Computed values

r²SCAN predicts that GaAl2Sb3 [P3m1] (at p = 8 GPa) has a volume change of -10.68 %. r²SCAN predicts that IrPd2 [I4/mmm] (at p = 8 GPa) has a volume change of -3.045 %.